Q: What does r2SCAN give for CaIr2Ge2 in I4/mmm, #139 (remark: metallic, and in good metals electrons carry most of the heat)?
A: The electronic heat conductivity λe at 300 K by the Wiedemann–Franz–Lorenz law is 47 W m⁻¹ K⁻¹, the B/G is 1.75, the speed of sound (longitudinal) is 4.68 km s⁻¹, the transverse acoustic velocity is 2.67 km s⁻¹, the mean acoustic wave velocity is 2.96 km s⁻¹, the ΘD is 337 K and the κL,min is 0.81 W m⁻¹ K⁻¹.

Task: estimate the r2SCAN result for Sc3Mg4Al in Immm (remark: metallic, and in good metals electrons carry most of the heat).
Answer: electronic heat conductivity λe at 300 K by the Wiedemann–Franz–Lorenz law 26 W m⁻¹ K⁻¹, B/G 1.61, speed of sound (longitudinal) 6.30 km s⁻¹, transverse acoustic velocity 3.67 km s⁻¹, mean acoustic wave velocity 4.07 km s⁻¹, ΘD 433 K and κL,min 0.97 W m⁻¹ K⁻¹

Q: What does r2SCAN give for ScZnGaAl in Pmmm (remark: metallic, and in good metals electrons carry most of the heat)?
A: The electronic heat conductivity λe at 300 K by the Wiedemann–Franz–Lorenz law is 86 W m⁻¹ K⁻¹, the B/G is 1.26, the speed of sound (longitudinal) is 6.01 km s⁻¹, the transverse acoustic velocity is 3.74 km s⁻¹, the mean acoustic wave velocity is 4.12 km s⁻¹, the ΘD is 481 K and the κL,min is 1.2 W m⁻¹ K⁻¹.

Task: estimate the r2SCAN result for Pt2CuAl in I4/mmm, #139 (remark: metallic, and in good metals electrons carry most of the heat).
Answer: electronic heat conductivity λe at 300 K by the Wiedemann–Franz–Lorenz law 180 W m⁻¹ K⁻¹, B/G 2.69, speed of sound (longitudinal) 4.73 km s⁻¹, transverse acoustic velocity 2.36 km s⁻¹, mean acoustic wave velocity 2.64 km s⁻¹, ΘD 328 K and κL,min 0.91 W m⁻¹ K⁻¹

Q: What does r2SCAN give for α-Zr5Si4 (at a temperature of 300 K) (remark: metallic, and in good metals electrons carry most of the heat; the lattice part leaves out scattering by electrons, so may be too high)?
A: The electronic heat conductivity λe at 300 K by the Wiedemann–Franz–Lorenz law is 8.9 W m⁻¹ K⁻¹, the κL along a in a single 100 nm grain is 4.1 W m⁻¹ K⁻¹, the intragrain lattice thermal conductivity along b for a grain size of 100 nm is 4.1 W m⁻¹ K⁻¹ and the lattice thermal conductivity along the c axis within a single 100 nm grain is 3.4 W m⁻¹ K⁻¹.

Q: What does r2SCAN give for Ti4CAs2N in P-3m1, #164 (remark: metallic, and in good metals electrons carry most of the heat)?
A: The electronic heat conductivity λe at 300 K by the Wiedemann–Franz–Lorenz law is 19 W m⁻¹ K⁻¹, the B/G is 1.84, the speed of sound (longitudinal) is 7.42 km s⁻¹, the transverse acoustic velocity is 4.17 km s⁻¹, the mean acoustic wave velocity is 4.64 km s⁻¹, the ΘD is 586 K and the κL,min is 1.6 W m⁻¹ K⁻¹.

Task: estimate the r2SCAN result for ScCrRh4Al2 in P4/mmm, #123 (remark: metallic, and in good metals electrons carry most of the heat).
Answer: κe at 300 K (Wiedemann–Franz, PBEsol) 8.6 W m⁻¹ K⁻¹, B/G 2.09, speed of sound (longitudinal) 6.15 km s⁻¹, transverse acoustic velocity 3.32 km s⁻¹, mean acoustic wave velocity 3.71 km s⁻¹, ΘD 457 K and κL,min 1.2 W m⁻¹ K⁻¹

Q: What does r2SCAN give for TaPd2 in Immm (at 300 K) (remark: metallic, and in good metals electrons carry most of the heat; the lattice part leaves out scattering by electrons, so may be too high)?
A: The electronic heat conductivity λe at 300 K by the Wiedemann–Franz–Lorenz law is 47 W m⁻¹ K⁻¹, the lattice thermal conductivity along the a axis is 12 W m⁻¹ K⁻¹, the κL along b is 12 W m⁻¹ K⁻¹ and the lattice thermal conductivity along [001] is 8.8 W m⁻¹ K⁻¹.

Q: What does r2SCAN give for SrPd2Si2 in I4/mmm, #139 (remark: metallic, and in good metals electrons carry most of the heat)?
A: The electronic heat conductivity λe at 300 K by the Wiedemann–Franz–Lorenz law is 31 W m⁻¹ K⁻¹, the B/G is 2.13, the speed of sound (longitudinal) is 5.05 km s⁻¹, the transverse acoustic velocity is 2.71 km s⁻¹, the mean acoustic wave velocity is 3.03 km s⁻¹, the ΘD is 341 K and the κL,min is 0.83 W m⁻¹ K⁻¹.

Task: estimate the r2SCAN result for Mn2Ge in P-62m, #189 (remark: metallic, and in good metals electrons carry most of the heat).
Answer: κe at 300 K (Wiedemann–Franz, PBEsol) 19 W m⁻¹ K⁻¹, B/G 1.95, speed of sound (longitudinal) 5.38 km s⁻¹, transverse acoustic velocity 2.97 km s⁻¹, mean acoustic wave velocity 3.31 km s⁻¹, ΘD 408 K and κL,min 1.1 W m⁻¹ K⁻¹

Q: What does r2SCAN give for MgPdAu2 in P4/mmm, #123 (remark: metallic, and in good metals electrons carry most of the heat)?
A: The electronic heat conductivity λe at 300 K by the Wiedemann–Franz–Lorenz law is 150 W m⁻¹ K⁻¹, the B/G is 2.72, the speed of sound (longitudinal) is 3.91 km s⁻¹, the transverse acoustic velocity is 1.94 km s⁻¹, the mean acoustic wave velocity is 2.18 km s⁻¹, the ΘD is 256 K and the κL,min is 0.67 W m⁻¹ K⁻¹.

Task: estimate the r2SCAN result for Y4Ga6Al7 in Im-3m (remark: metallic, and in good metals electrons carry most of the heat).
Answer: electronic heat conductivity λe at 300 K by the Wiedemann–Franz–Lorenz law 28 W m⁻¹ K⁻¹, B/G 2.23, speed of sound (longitudinal) 5.06 km s⁻¹, transverse acoustic velocity 2.68 km s⁻¹, mean acoustic wave velocity 2.99 km s⁻¹, ΘD 334 K and κL,min 0.81 W m⁻¹ K⁻¹

Q: What does r2SCAN give for PdSn in Pnma (remark: metallic, and in good metals electrons carry most of the heat)?
A: The electronic heat conductivity λe at 300 K by the Wiedemann–Franz–Lorenz law is 61 W m⁻¹ K⁻¹, the speed of sound (longitudinal) is 4.10 km s⁻¹, the transverse acoustic velocity is 2.04 km s⁻¹, the mean acoustic wave velocity is 2.29 km s⁻¹, the ΘD is 253 K and the κL,min is 0.63 W m⁻¹ K⁻¹.

Task: estimate the r2SCAN result for Ti2Pt in I4/mmm, #139 (remark: metallic, and in good metals electrons carry most of the heat).
Answer: electronic heat conductivity λe at 300 K by the Wiedemann–Franz–Lorenz law 38 W m⁻¹ K⁻¹, B/G 2.21, speed of sound (longitudinal) 5.24 km s⁻¹, transverse acoustic velocity 2.79 km s⁻¹, mean acoustic wave velocity 3.11 km s⁻¹, ΘD 369 K and κL,min 0.95 W m⁻¹ K⁻¹

Task: estimate the r2SCAN result for MgZr in P4/nmm (remark: metallic, and in good metals electrons carry most of the heat).
Answer: electronic heat conductivity λe at 300 K by the Wiedemann–Franz–Lorenz law 38 W m⁻¹ K⁻¹, B/G 1.93, speed of sound (longitudinal) 4.84 km s⁻¹, transverse acoustic velocity 2.68 km s⁻¹, mean acoustic wave velocity 2.98 km s⁻¹, ΘD 312 K and κL,min 0.70 W m⁻¹ K⁻¹

Q: What does r2SCAN give for TmAl in Pbcm, #57 (remark: metallic, and in good metals electrons carry most of the heat)?
A: The electronic heat conductivity λe at 300 K by the Wiedemann–Franz–Lorenz law is 10 W m⁻¹ K⁻¹, the B/G is 1.45, the speed of sound (longitudinal) is 4.36 km s⁻¹, the transverse acoustic velocity is 2.61 km s⁻¹, the mean acoustic wave velocity is 2.89 km s⁻¹, the ΘD is 306 K and the κL,min is 0.67 W m⁻¹ K⁻¹.